Calculated properties

CaYRh2As2 (P-3m1) by r²SCAN → energy above hull 83 meV/atom, cohesive energy 4.86 eV/atom, states at Fermi level 0.87 per eV per atom, unenhanced Sommerfeld coefficient 12.24 mJ/(mol K²), density 6.57 g/cm³
Ba2PdAu3Sb4 (No. 115) by r2SCAN+rVV10 → energy above hull 39 meV/atom, cohesive energy 3.86 eV/atom, states at Fermi level 0.40 per eV per atom, unenhanced Sommerfeld coefficient 9.5 mJ/(mol K²), density 9.39 g/cm³, formation energy with spin-orbit coupling -0.708 eV/atom
BaSrPt4Sn2 (No. 187) by r²SCAN → energy above hull 101 meV/atom, cohesive energy 4.93 eV/atom, states at Fermi level 0.44 per eV per atom, unenhanced Sommerfeld coefficient 8.40 mJ/(mol K²), density 10.35 g/cm³, formation energy with spin-orbit coupling -0.757 eV/atom
WNi14Cu (No. 123) by r²SCAN → energy above hull 47 meV/atom, cohesive energy 4.79 eV/atom, states at Fermi level 1.08 per eV per atom, unenhanced Sommerfeld coefficient 40.6 mJ/(mol K²), density 10.22 g/cm³, formation energy with spin-orbit coupling 0.028 eV/atom
Rh4Sn5 (Fmmm) by r²SCAN → energy above hull 44 meV/atom, cohesive energy 4.65 eV/atom, states at Fermi level 0.33 per eV per atom, unenhanced Sommerfeld coefficient 7.11 mJ/(mol K²), density 9.51 g/cm³, formation energy with spin-orbit coupling -0.414 eV/atom
BaCuGe (P213) by r²SCAN → energy above hull 41 meV/atom, cohesive energy 3.71 eV/atom, states at Fermi level 0.40 per eV per atom, unenhanced Sommerfeld coefficient 2.85 mJ/(mol K²), density 6.01 g/cm³
BaAgGa6 (P4/mmm) by r²SCAN → energy above hull 1 meV/atom, cohesive energy 3.06 eV/atom, states at Fermi level 0.28 per eV per atom, unenhanced Sommerfeld coefficient 5.28 mJ/(mol K²), density 6.54 g/cm³
WMoRuIr (No. 47) by r²SCAN → energy above hull 73 meV/atom, cohesive energy 6.89 eV/atom, states at Fermi level 0.74 per eV per atom, unenhanced Sommerfeld coefficient 7.00 mJ/(mol K²), density 16.15 g/cm³, formation energy with spin-orbit coupling -0.130 eV/atom
Y4Ir3Ag (No. 166) by r²SCAN → energy above hull 0.0 meV/atom, cohesive energy 5.86 eV/atom, states at Fermi level 0.47 per eV per atom, unenhanced Sommerfeld coefficient 8.88 mJ/(mol K²), density 10.44 g/cm³, formation energy with spin-orbit coupling -0.747 eV/atom
Pt6Cu2B (No. 225) by r²SCAN → energy above hull 41 meV/atom, cohesive energy 5.50 eV/atom, states at Fermi level 0.78 per eV per atom, unenhanced Sommerfeld coefficient 16.65 mJ/(mol K²), density 17.17 g/cm³, formation energy with spin-orbit coupling -0.129 eV/atom
Mg5PdIn4 (No. 123) by r²SCAN → energy above hull 11 meV/atom, cohesive energy 2.48 eV/atom, states at Fermi level 0.38 per eV per atom, unenhanced Sommerfeld coefficient 9.0 mJ/(mol K²), density 5.38 g/cm³
LaZn2InAl (No. 119) by r²SCAN → energy above hull 16 meV/atom, cohesive energy 3.07 eV/atom, states at Fermi level 0.29 per eV per atom, unenhanced Sommerfeld coefficient 3.40 mJ/(mol K²), density 6.46 g/cm³
Pd7InSn2 (I4/mmm) by r²SCAN → energy above hull 72 meV/atom, cohesive energy 4.22 eV/atom, states at Fermi level 0.35 per eV per atom, unenhanced Sommerfeld coefficient 8.2 mJ/(mol K²), density 10.19 g/cm³, formation energy with spin-orbit coupling -0.451 eV/atom
MgHf2Au6 (No. 12) by r²SCAN → energy above hull 16 meV/atom, cohesive energy 4.45 eV/atom, states at Fermi level 0.31 per eV per atom, unenhanced Sommerfeld coefficient 6.57 mJ/(mol K²), density 15.85 g/cm³, formation energy with spin-orbit coupling -0.595 eV/atom
LaAu4Zn2 (No. 139) by r²SCAN → energy above hull 0.0 meV/atom, cohesive energy 3.51 eV/atom, states at Fermi level 0.41 per eV per atom, unenhanced Sommerfeld coefficient 6.72 mJ/(mol K²), density 13.19 g/cm³, formation energy with spin-orbit coupling -0.584 eV/atom
CsCr3Te5 (No. 12) by r2SCAN+rVV10 → energy above hull 0.0 meV/atom, cohesive energy 3.37 eV/atom, states at Fermi level 0.18 per eV per atom, unenhanced Sommerfeld coefficient 3.78 mJ/(mol K²), density 5.96 g/cm³, formation energy with spin-orbit coupling -0.641 eV/atom
Ti3PtAl2N (Fd-3m) by r²SCAN → energy above hull 0.0 meV/atom, cohesive energy 5.75 eV/atom, states at Fermi level 0.38 per eV per atom, unenhanced Sommerfeld coefficient 6.30 mJ/(mol K²), density 7.06 g/cm³, formation energy with spin-orbit coupling -1.226 eV/atom
LiCeNi4 (No. 216) by r²SCAN → energy above hull 0.0 meV/atom, cohesive energy 4.30 eV/atom, states at Fermi level 1.26 per eV per atom, unenhanced Sommerfeld coefficient 17.82 mJ/(mol K²), density 7.81 g/cm³
Zr5Fe4Au (P4/mmm) by r²SCAN → energy above hull 125 meV/atom, cohesive energy 5.20 eV/atom, states at Fermi level 0.75 per eV per atom, unenhanced Sommerfeld coefficient 17.6 mJ/(mol K²), density 8.38 g/cm³, formation energy with spin-orbit coupling -0.153 eV/atom
HfPdPtZn (No. 119) by r²SCAN → energy above hull 56 meV/atom, cohesive energy 5.26 eV/atom, states at Fermi level 0.23 per eV per atom, unenhanced Sommerfeld coefficient 2.16 mJ/(mol K²), density 14.28 g/cm³, formation energy with spin-orbit coupling -0.847 eV/atom
Y2GeSi2 (Immm) by r²SCAN → energy above hull 49 meV/atom, cohesive energy 5.03 eV/atom, states at Fermi level 0.25 per eV per atom, unenhanced Sommerfeld coefficient 3.00 mJ/(mol K²), density 4.91 g/cm³
Ti8PdAg3 (No. 123) by r²SCAN → energy above hull 3 meV/atom, cohesive energy 4.32 eV/atom, states at Fermi level 0.54 per eV per atom, unenhanced Sommerfeld coefficient 15.4 mJ/(mol K²), density 6.69 g/cm³
HfZr2C2 (No. 71) by r²SCAN → energy above hull 70 meV/atom, cohesive energy 7.42 eV/atom, states at Fermi level 0.44 per eV per atom, unenhanced Sommerfeld coefficient 5.20 mJ/(mol K²), density 8.28 g/cm³, formation energy with spin-orbit coupling -0.830 eV/atom
Y2Ni3IrGa4 (No. 115) by r²SCAN → energy above hull 19 meV/atom, cohesive energy 4.73 eV/atom, states at Fermi level 0.60 per eV per atom, unenhanced Sommerfeld coefficient 14.0 mJ/(mol K²), density 8.37 g/cm³, formation energy with spin-orbit coupling -0.664 eV/atom
La2Rh12Si7 (No. 174) by r²SCAN → energy above hull 0.0 meV/atom, cohesive energy 6.03 eV/atom, states at Fermi level 0.33 per eV per atom, unenhanced Sommerfeld coefficient 16.2 mJ/(mol K²), density 8.92 g/cm³
CoAl6 (No. 63) by r²SCAN → energy above hull 59 meV/atom, cohesive energy 3.92 eV/atom, states at Fermi level 0.42 per eV per atom, unenhanced Sommerfeld coefficient 7.00 mJ/(mol K²), density 3.57 g/cm³
K4(O2)3 (No. 9) by r²SCAN → energy above hull 0.0 meV/atom, cohesive energy 3.09 eV/atom, states at Fermi level 0.43 per eV per atom, unenhanced Sommerfeld coefficient 10.0 mJ/(mol K²), density 2.50 g/cm³
Ta5Co (No. 65) by r²SCAN → energy above hull 96 meV/atom, cohesive energy 7.42 eV/atom, states at Fermi level 0.91 per eV per atom, unenhanced Sommerfeld coefficient 12.90 mJ/(mol K²), density 15.82 g/cm³, formation energy with spin-orbit coupling -0.002 eV/atom
δ-NiIn by r²SCAN → energy above hull 106 meV/atom, cohesive energy 3.64 eV/atom, states at Fermi level 0.43 per eV per atom, unenhanced Sommerfeld coefficient 2.00 mJ/(mol K²), density 9.54 g/cm³
TiNbRh2 (No. 123) by r²SCAN → energy above hull 0.0 meV/atom, cohesive energy 6.16 eV/atom, states at Fermi level 0.40 per eV per atom, unenhanced Sommerfeld coefficient 3.80 mJ/(mol K²), density 9.47 g/cm³
ScGe2 (No. 141) by r²SCAN → energy above hull 24 meV/atom, cohesive energy 4.50 eV/atom, states at Fermi level 0.40 per eV per atom, unenhanced Sommerfeld coefficient 2.79 mJ/(mol K²), density 5.72 g/cm³
Sr2TiPd3Sb4 (No. 115) by r²SCAN → energy above hull 27 meV/atom, cohesive energy 3.90 eV/atom, states at Fermi level 0.29 per eV per atom, unenhanced Sommerfeld coefficient 6.8 mJ/(mol K²), density 7.17 g/cm³, formation energy with spin-orbit coupling -0.821 eV/atom